Calculated properties

Ca$_{2}$PdRh$_{3}$ (R$\bar{3}$m, No. 166)
functional: DFT-PBEsol
unit cell volume (hexagonal axes): 314.1 Å³
number of formula units Z: 3
volume per atom: 17.45 Å³

Bi$_{3}$La$_{2}$SnZn (P$\bar{4}$m2, No. 115)
functional: r2SCAN+rVV10
unit cell volume (7 atoms): 209.4 Å³
volume per atom: 29.91 Å³

DyTh (Pm$\bar{3}$m, No. 221)
functional: DFT-PBEsol
remark: not the ground state
unit cell volume (Z = 1): 59.24 Å³

Heusler VMn2Al (Fm-3m)
functional: DFT (LDA)
remark: doubtful
unit cell volume: 182.3 Å³
number of formula units Z: 4

Sn2SiSe4 (Pc)
functional: DFT-r2SCAN
unit cell volume: 443.4 Å³
number of formula units Z: 2

C$_{14}$H$_{24}$Ge$_{2}$ (C2/m, No. 12)
functional: HSE06+D3
unit cell volume: 804.2 Å³
number of formula units Z: 2

Nb$_{3}$Ta (Fm$\bar{3}$m, No. 225)
functional: SOGGA
unit cell volume: 278.7 Å³
number of formula units Z: 4

B$_{2}$Mg$_{2}$Rh$_{5}$Sb (P4/mbm, No. 127)
functional: DFT-r2SCAN
unit cell volume: 270.0 Å³
number of formula units Z: 2
volume per atom: 13.50 Å³

CN$_{3}$Zr$_{4}$ (P2/m, No. 10)
functional: DFT-r2SCAN
unit cell volume (Z = 1): 98.59 Å³

rocksalt InN (Fm$\bar{3}$m, No. 225)
functional: DFT (LDA)
unit cell volume: 99.43 Å³
number of formula units Z: 4

RbSnAsSe3 (Cm)
functional: r2SCAN+rVV10
unit cell volume: 381.8 Å³
number of atoms in the cell: 12
volume per atom: 31.82 Å³

HfSSe (P3m1, No. 156)
functional: MACE-MPA-0+D3(BJ) (machine-learned potential)
unit cell volume (3 atoms): 68.22 Å³

antifluorite Mg$_{2}$Si
functional: DFT-r2SCAN
unit cell volume (12 atoms): 253.4 Å³
volume per atom: 21.12 Å³

Ba$_{2}$MnNbO$_{6}$ (I4/mmm, No. 139)
functional: r2SCAN+U
unit cell volume (20 atoms): 269.2 Å³

AuSnTe$_{3}$Y (Cmcm, No. 63)
functional: r2SCAN+rVV10
unit cell volume (24 atoms): 689.3 Å³

Al$_{2}$CdSc (I4/mmm, No. 139)
functional: DFT-r2SCAN
unit cell volume (16 atoms): 298.2 Å³

BaGe$_{2}$IrRu (I$\bar{4}$m2, No. 119)
functional: DFT-HSE06
unit cell volume: 207.6 Å³
number of atoms in the cell: 10

C15 ZrCo2 (Fd-3m)
functional: r2SCAN+rVV10
unit cell volume: 317.4 Å³
number of formula units Z: 8

CoFe$_{4}$Rh (F$\bar{4}$3m, No. 216)
functional: DFT-HSE06
unit cell volume (24 atoms): 311.5 Å³
volume per atom: 12.98 Å³

Li2NiH6 (Fm-3m)
functional: DFT-r2SCAN
unit cell volume (Z = 4): 258.5 Å³

MgGa2ZrN4 (P-3m1)
functional: r2SCAN+rVV10
unit cell volume (8 atoms): 92.32 Å³

Ta3WO8 (P2/m)
functional: PET-OMat-S (machine-learned potential)
remark: doubtful: it relaxed to a cell whose proportions differ from the given one's by over 8%
unit cell volume (Z = 1): 147.2 Å³
volume per atom: 12.26 Å³

Ag$_{2}$BaSi (R3m, No. 160)
functional: DFT-PBEsol
unit cell volume (hexagonal axes, 12 atoms): 298.4 Å³
volume per atom: 24.87 Å³

As$_{2}$CsRbZn$_{2}$ (P$\bar{3}$m1, No. 164)
functional: PBE0
unit cell volume: 180.0 Å³
number of formula units Z: 1